Computed values

- tetragonal strontium calcium beryllium nitride (SrCaBeN2) (P4/mmm): r2SCAN magnetic moment 0.00 μB per formula unit
- Nb2Se3 (P21/m): r²SCAN+rVV10 net magnetic moment per formula unit 0.1 μB
- tetragonal Ba-Co-Pb compound BaCo2Pb2 (I4/mmm): PBEsol (remark: another spin order may be lower) total magnetic moment per formula unit 1.02 μB
- cubic copper nickel manganese oxide (Cu2NiMn3O8) (P4332): r2SCAN net moment 7.0 μB/formula unit
- rhombohedral sodium rhenium chloride (NaReCl6) (R-3): rev-vdW-DF2 (remark: another spin order may be lower) magnetic moment 2.0 μB/formula unit
- ThNp3S4 (Cmmm): r2SCAN magnetic moment 4.06 μB/formula unit
- FeCu4Se4 (I-42m): HSE06 total magnetic moment 4.00 μB per formula unit
- Fe6ZnInN2 (C2/m): r²SCAN+rVV10 total magnetic moment 0.00 μB per formula unit
- tetragonal nickel vanadium fluoride (NiVF4) (I4/mmm): r²SCAN+U total spin moment 0.00 μB per formula unit
- Sc23Al40PO96 (C222): r2SCAN net moment 0.00 μB per formula unit
- tetragonal radium actinium bismuth oxide (Ra2AcBiO6) (I4/m): r²SCANh net moment 0.00 μB/formula unit
- cubic Fe-Ir compound Fe7Ir (Im-3m): r2SCAN magnetic moment per formula unit 19.96 μB
- orthorhombic Ba-In compound Ba2In (Pnma): r2SCAN (remark: the magnetic order is undecided) net magnetic moment 0.50 μB/formula unit
- FeZn2 (Pnma): LDA (remark: another spin order may be lower) total magnetic moment per formula unit 2.08 μB
- Cu2CdZnO4 (Cm): PBEsol (remark: another spin order may be lower) total spin moment per formula unit 0.66 μB
- FeSb2O6 (P42/mnm): HISS magnetic moment per formula unit 4.00 μB
- orthorhombic magnesium zinc oxide (MgZn2O3) (Cmc21): r2SCAN total magnetic moment 0.00 μB/formula unit
- trigonal calcium copper telluride (CaCu2Te2) (P-3m1): r2SCAN net magnetic moment 0.00 μB/formula unit
- SnSiSe4 (I-42m): r²SCAN+rVV10 total magnetic moment 0.00 μB per formula unit
- tetragonal copper zinc chloride (Cu2ZnCl4) (I-4): r2SCAN net magnetic moment 0.00 μB per formula unit
- tetragonal Fe-Mn compound Fe5Mn3 (I4/mmm): HSE12 (remark: doubtful: it relaxed to a cell whose proportions differ from the given one's by over 8%; another spin order may be lower) magnetic moment per formula unit 28.11 μB
- cubic lithium manganese carbide (LiMnC) (F-43m): r2SCAN magnetic moment 0.00 μB per formula unit
- Al2TiTe5 (Cmcm): r²SCAN+rVV10 total spin moment per formula unit 0.00 μB
- cubic Y-Ir-Pd compound Y8Ir3Pd21 (Fm-3m): r2SCAN total magnetic moment 0.00 μB/formula unit
- orthorhombic Fe-Co-Ni compound Fe3Co2Ni (Cmmm): revPBE (remark: another spin order may be lower) total magnetic moment 12.13 μB per formula unit
- rhombohedral lithium nickel manganese oxide (Li2NiMn3O8) (R-3m): PBE total magnetic moment 7.0 μB/formula unit
- orthorhombic Ga3SbO6F2 (Cmmm): optB86b-vdW net moment 0.00 μB/formula unit
- orthorhombic sodium lithium manganese oxide (Na2Li3MnO4) (Aea2): PBE+U (remark: another spin order may be lower) total magnetic moment 4.0 μB per formula unit
- rhombohedral gadolinium silver aluminum germanide (GdAgAl4Ge2) (R-3m): r2SCAN (remark: another spin order may be lower) total spin moment 7.22 μB per formula unit
- orthorhombic tantalum tungsten boride (TaWB2) (Pmc21): r2SCAN net magnetic moment 0.00 μB per formula unit
- tetragonal Be4TeSe3 (I-42m): r²SCAN+rVV10 total magnetic moment 0.00 μB/formula unit
- rhombohedral lithium nickel silicide (LiNi2Si4) (R-3m): r2SCAN net moment 0.00 μB/formula unit